Computed values

Formula  Symmetry  System  Functional  Result
DyPSe3S  No. 2  Br substituting for Se, crystallographic site 2i, (x, y, z) = (0.43, 0.26, 0.38)  r2SCAN+rVV10 with HSE06 band edges  ZPL energy for hole capture by the 0 charge state 1.17 eV; lattice relaxation energy for hole capture by the 0 charge state 0.66 eV; average phonon energy ⟨ħω⟩ for hole trapping at a defect of charge 0 16 meV; S (Huang–Rhys, lower bound) for h⁺ capture at q = 0 40.6; classical barrier for nonradiative hole capture in charge state 0 0.10 eV; emission peak energy for radiative hole capture in charge state 0 0.51 eV
2H-MoS2  -  C at an interstitial site  r2SCAN+rVV10 with HSE06 band edges  ZPL of the conduction-band-to-defect transition (initial charge state 0) 0.79 eV; structural relaxation energy after a defect of charge 0 captures an electron 0.44 eV; average phonon energy ⟨ħω⟩ for electron trapping at a defect of charge 0 23 meV; lower-bound Huang-Rhys factor for capture of an electron by the defect with charge 0 19.4; classical energy barrier to non-radiative electron capture by the defect in charge state 0 0.07 eV